DFT results

| formula | symmetry | method | spontaneous polarisation [μC/cm²] | switching barrier upper bound [meV/atom] | polar well depth upper bound [meV/atom] | ideal switching field upper bound [MV/cm] | non-polar reference's energy above the crystal [meV/atom] |
|---|---|---|---|---|---|---|---|
| Li$_4$Ta$_3$NbO$_{12}$ | No. 146 | DFT-r2SCAN | 66.6 | 17.5 | 17.5 | 9.3 | 17.5 |
| In$_2$Te$_3$ (diindium tritelluride) | No. 9 | r2SCAN+rVV10 | 46.9 | 116 | 14.3 | 45.5 | 14.3 |
| ZnGaON | No. 26 | DFT-r2SCAN | 107 | 140 | 140 | 31.6 | 140 |
| CaTi2F10 | C2 | DFT-r2SCAN | 4.0 | 2.1 | 2.1 | 9.5 | 2.1 |
| CaFeOSe | No. 36 | DFT-r2SCAN | 18.3 | 35.6 | 35.6 | 28.2 | 35.6 |
| YBi2ScO6 | R3 | DFT-r2SCAN | 111 | 185 | 17.9 | 62.2 | 17.9 |
| Sr3WN4 | Pmn21 | DFT-r2SCAN | 69.3 | 234 | 234 | 51.8 | 234 |
| InAl2N3 | Cmc21 | DFT-r2SCAN | 122 | 194 | 194 | 38.6 | 194 |